Computed values

YB2C2 in P4/mbm by MACE-MPA-0 (machine-learned potential) → volume of the conventional unit cell (Z = 2) 101.6 Å³
ZrCrN in P4/nmm by DFT-LDA → volume of the conventional unit cell (Z = 2) 70.04 Å³, volume per atom 11.67 Å³
C4P2F12 in P-1 by r2SCAN+rVV10 → volume of the conventional unit cell (18 atoms) 231.8 Å³
BP in P63/mmc by DFT-LDA → volume of the conventional unit cell (Z = 2) 61.64 Å³
Na5PrW4O16 in I41/a by r2SCAN meta-GGA → volume of the conventional unit cell 1535 Å³, number of atoms in the cell 104, volume per atom 14.76 Å³
Sr3ZnFe2O6 in P4/mmm by DFT (PBEsol) → volume of the conventional unit cell (12 atoms) 157.2 Å³
La2RhGe2 in C2/m by DFT (PBE) → volume of the conventional unit cell (Z = 4) 489.2 Å³
Ga3In2As4Sb in Cm by DFT-LDA → volume of the conventional unit cell 507.1 Å³, number of atoms in the cell 20